With r²SCAN, we obtain for cubic Ag2Na (Fd-3m) a unscreened plasma energy of free electrons of 6.10 eV, a lowest plasmon of 7.05 eV, a plasmonic quality −ε1/ε2 at 633 nm of 2.2, a sunlight absorbed by an opaque piece of 20 %, a daylight through a 10 nm film of 48 % and a mean interband ε2 from 800 to 2500 nm of 29. Calculations on orthorhombic BiBa4OTe (Cmcm) with r2SCAN+rVV10 yield a unscreened plasma energy of free electrons of 2.00 eV, a least unscreened plasma energy over polarisations of 1.31 eV, a lowest plasmon of 1.21 eV, a width of clear window above plasmon of 0.00 eV, a sunlight absorbed by an opaque piece of 74 % and a daylight through a 10 nm film of 58 %. Calculations on tetragonal Mg5Y4 (I4/mmm) with r²SCAN yield a unscreened plasma energy of free electrons of 2.35 eV, a least unscreened plasma energy over polarisations of 2.26 eV, a lowest plasmon of 11.30 eV, a plasmonic quality −ε1/ε2 at 633 nm of 0.55, a sunlight absorbed by an opaque piece of 37 % and a daylight through a 10 nm film of 31 %. With r²SCAN, we obtain for Ba3ScTa2O9 (P-3m1) a unscreened plasma energy of free electrons of 2.92 eV, a least unscreened plasma energy over polarisations of 2.86 eV, a lowest plasmon of 1.35 eV, a width of clear window above plasmon of 3.35 eV, a sunlight absorbed by an opaque piece of 72 % and a daylight through a 10 nm film of 96 %. Calculations on tetragonal Pd12Ti3Sc (P4/mmm) with r²SCAN yield a unscreened plasma energy of free electrons of 2.90 eV, a least unscreened plasma energy over polarisations of 2.64 eV, a lowest plasmon of 9.19 eV, a sunlight absorbed by an opaque piece of 39 %, a daylight through a 10 nm film of 12 % and a width of hyperbolic range of 0.00 eV. With r²SCAN, we obtain for monoclinic NiTi2As (P21/m) a unscreened plasma energy of free electrons of 2.79 eV, a least unscreened plasma energy over polarisations of 2.06 eV, a lowest plasmon of 18.19 eV, a sunlight absorbed by an opaque piece of 46 %, a daylight through a 10 nm film of 22 % and a width of hyperbolic range of 0.00 eV. Calculations on tetragonal Ni9LaGe4 (I4/mcm) with r²SCAN yield a unscreened plasma energy of free electrons of 2.83 eV, a least unscreened plasma energy over polarisations of 2.57 eV, a lowest plasmon of 15.95 eV, a plasmonic quality −ε1/ε2 at 633 nm of 0.16, a sunlight absorbed by an opaque piece of 40 % and a daylight through a 10 nm film of 31 %. With r²SCAN, we obtain for tetragonal GaInAu2Sr (I-4m2) a unscreened plasma energy of free electrons of 5.94 eV, a least unscreened plasma energy over polarisations of 5.01 eV, a lowest plasmon of 10.51 eV, a plasmonic quality −ε1/ε2 at 633 nm of 0.87, a sunlight absorbed by an opaque piece of 30 % and a daylight through a 10 nm film of 32 %. Calculations on tetragonal Ga6ZnMg (P4/mmm) with r²SCAN yield a unscreened plasma energy of free electrons of 6.72 eV, a least unscreened plasma energy over polarisations of 5.88 eV, a lowest plasmon of 13.55 eV, a plasmonic quality −ε1/ε2 at 633 nm of 0.56, a sunlight absorbed by an opaque piece of 23 % and a daylight through a 10 nm film of 9 %. Calculations on cubic Cu2ZrMg (Fm-3m) with r²SCAN yield a unscreened plasma energy of free electrons of 4.34 eV, a lowest plasmon of 13.63 eV, a plasmonic quality −ε1/ε2 at 633 nm of 0.05, a sunlight absorbed by an opaque piece of 44 %, a daylight through a 10 nm film of 34 % and a mean interband ε2 from 800 to 2500 nm of 32. With r²SCAN, we obtain for tetragonal SnAlPd5 (P4/mmm) a unscreened plasma energy of free electrons of 5.50 eV, a least unscreened plasma energy over polarisations of 5.42 eV, a plasmonic quality −ε1/ε2 at 633 nm of 0.49, a sunlight absorbed by an opaque piece of 35 %, a daylight through a 10 nm film of 28 % and a width of hyperbolic range of 0.00 eV. With r²SCAN, we obtain for orthorhombic Sn2In3Mg (Cmmm) a unscreened plasma energy of free electrons of 8.36 eV, a least unscreened plasma energy over polarisations of 8.06 eV, a lowest plasmon of 11.92 eV, a plasmonic quality −ε1/ε2 at 633 nm of 1.9, a sunlight absorbed by an opaque piece of 13 % and a daylight through a 10 nm film of 13 %. With r²SCAN, we obtain for hexagonal Sc4C2TeS (P-6m2) a unscreened plasma energy of free electrons of 2.77 eV, a least unscreened plasma energy over polarisations of 0.33 eV, a lowest plasmon of 1.40 eV, a width of clear window above plasmon of 0.00 eV, a sunlight absorbed by an opaque piece of 63 % and a daylight through a 10 nm film of 36 %. Calculations on triclinic AgCu4Pd4 (P-1) with r²SCAN yield a unscreened plasma energy of free electrons of 5.53 eV, a least unscreened plasma energy over polarisations of 5.08 eV, a plasmonic quality −ε1/ε2 at 633 nm of 0.49, a sunlight absorbed by an opaque piece of 35 %, a daylight through a 10 nm film of 27 % and a width of hyperbolic range of 0.00 eV. With r²SCAN, we obtain for monoclinic Ga3Rh2Zr2 (C2/m) a unscreened plasma energy of free electrons of 4.16 eV, a least unscreened plasma energy over polarisations of 2.73 eV, a lowest plasmon of 16.00 eV, a plasmonic quality −ε1/ε2 at 633 nm of 0.03, a sunlight absorbed by an opaque piece of 45 % and a daylight through a 10 nm film of 28 %. Calculations on hexagonal Zn3PtRh2Zr3 (P-62m) with r²SCAN yield a unscreened plasma energy of free electrons of 3.42 eV, a least unscreened plasma energy over polarisations of 2.80 eV, a lowest plasmon of 13.33 eV, a sunlight absorbed by an opaque piece of 40 %, a daylight through a 10 nm film of 20 % and a width of hyperbolic range of 0.00 eV. With r²SCAN, we obtain for monoclinic InZnZr (C2/m) a unscreened plasma energy of free electrons of 3.89 eV, a least unscreened plasma energy over polarisations of 3.25 eV, a lowest plasmon of 14.07 eV, a sunlight absorbed by an opaque piece of 48 %, a daylight through a 10 nm film of 29 % and a width of hyperbolic range of 0.00 eV. Calculations on TlCu3S3 (Pm-3n) with r²SCAN yield a unscreened plasma energy of free electrons of 2.67 eV, a lowest plasmon of 13.82 eV, a sunlight absorbed by an opaque piece of 64 %, a daylight through a 10 nm film of 80 % and a mean interband ε2 from 800 to 2500 nm of 13. Calculations on Ag6SnBi (P-6m2) with r²SCAN yield a unscreened plasma energy of free electrons of 5.43 eV, a least unscreened plasma energy over polarisations of 5.38 eV, a lowest plasmon of 10.52 eV, a plasmonic quality −ε1/ε2 at 633 nm of 0.71, a sunlight absorbed by an opaque piece of 28 % and a daylight through a 10 nm film of 24 %. Calculations on h-ditungsten trinitride with r2SCAN+rVV10 yield a unscreened plasma energy of free electrons of 3.82 eV, a least unscreened plasma energy over polarisations of 2.13 eV, a lowest plasmon of 16.09 eV, a sunlight absorbed by an opaque piece of 63 %, a daylight through a 10 nm film of 46 % and a width of hyperbolic range of 0.00 eV. Calculations on orthorhombic GaIrRhSc (Pmmm) with r²SCAN yield a unscreened plasma energy of free electrons of 3.13 eV, a least unscreened plasma energy over polarisations of 2.75 eV, a lowest plasmon of 13.91 eV, a sunlight absorbed by an opaque piece of 45 %, a daylight through a 10 nm film of 21 % and a width of hyperbolic range of 0.00 eV. Calculations on YCd3 (Fm-3m) with r²SCAN yield a unscreened plasma energy of free electrons of 5.39 eV, a lowest plasmon of 9.46 eV, a plasmonic quality −ε1/ε2 at 633 nm of 0.15, a sunlight absorbed by an opaque piece of 41 %, a daylight through a 10 nm film of 18 % and a mean interband ε2 from 800 to 2500 nm of 13. Calculations on tetragonal InPt2Y2 (P4/mbm) with r²SCAN yield a unscreened plasma energy of free electrons of 4.38 eV, a least unscreened plasma energy over polarisations of 4.25 eV, a lowest plasmon of 12.95 eV, a plasmonic quality −ε1/ε2 at 633 nm of 0.03, a sunlight absorbed by an opaque piece of 40 % and a daylight through a 10 nm film of 28 %. With r²SCAN, we obtain for tetragonal Ag4PdSc5 (P4/mmm) a unscreened plasma energy of free electrons of 4.97 eV, a least unscreened plasma energy over polarisations of 4.36 eV, a lowest plasmon of 11.25 eV, a plasmonic quality −ε1/ε2 at 633 nm of 0.44, a sunlight absorbed by an opaque piece of 40 % and a daylight through a 10 nm film of 55 %. Calculations on Ti2AgAl (P4/mmm) with r²SCAN yield a unscreened plasma energy of free electrons of 4.59 eV, a least unscreened plasma energy over polarisations of 3.65 eV, a lowest plasmon of 14.85 eV, a sunlight absorbed by an opaque piece of 44 %, a daylight through a 10 nm film of 29 % and a width of hyperbolic range of 0.00 eV. Calculations on cubic americium dioxide (Fm-3m) with r²SCAN yield a unscreened plasma energy of free electrons of 3.10 eV, a lowest plasmon of 5.96 eV, a sunlight absorbed by an opaque piece of 68 %, a daylight through a 10 nm film of 88 % and a mean interband ε2 from 800 to 2500 nm of 6.2. Calculations on monoclinic Ga2InZn3 (C2/m) with r²SCAN yield a unscreened plasma energy of free electrons of 7.49 eV, a least unscreened plasma energy over polarisations of 6.54 eV, a lowest plasmon of 12.52 eV, a plasmonic quality −ε1/ε2 at 633 nm of 1.2, a sunlight absorbed by an opaque piece of 16 % and a daylight through a 10 nm film of 10 %. With r²SCAN, we obtain for Sr3Ga4Al7 (C2/m) a unscreened plasma energy of free electrons of 3.81 eV, a least unscreened plasma energy over polarisations of 3.21 eV, a lowest plasmon of 13.16 eV, a plasmonic quality −ε1/ε2 at 633 nm of 0.06, a sunlight absorbed by an opaque piece of 34 % and a daylight through a 10 nm film of 15 %. With r²SCAN, we obtain for tetragonal Ga6Zn2Ca (P4/mmm) a unscreened plasma energy of free electrons of 7.28 eV, a least unscreened plasma energy over polarisations of 5.25 eV, a lowest plasmon of 13.30 eV, a plasmonic quality −ε1/ε2 at 633 nm of 0.83, a sunlight absorbed by an opaque piece of 20 % and a daylight through a 10 nm film of 10 %. With r²SCAN, we obtain for Sr3Ga2 (C2/c) a unscreened plasma energy of free electrons of 2.18 eV, a least unscreened plasma energy over polarisations of 2.06 eV, a lowest plasmon of 10.57 eV, a plasmonic quality −ε1/ε2 at 633 nm of 0.47, a sunlight absorbed by an opaque piece of 46 % and a daylight through a 10 nm film of 41 %. Calculations on Li4Cu2GaGe (P-4m2) with r²SCAN yield a unscreened plasma energy of free electrons of 6.61 eV, a least unscreened plasma energy over polarisations of 5.96 eV, a lowest plasmon of 2.78 eV, a width of clear window above plasmon of 0.00 eV, a plasmonic quality −ε1/ε2 at 633 nm of 4.6 and a sunlight absorbed by an opaque piece of 21 %. With r²SCAN, we obtain for La2Ag3In (Fmmm) a unscreened plasma energy of free electrons of 3.42 eV, a least unscreened plasma energy over polarisations of 3.32 eV, a lowest plasmon of 10.71 eV, a plasmonic quality −ε1/ε2 at 633 nm of 0.70, a sunlight absorbed by an opaque piece of 37 % and a daylight through a 10 nm film of 36 %.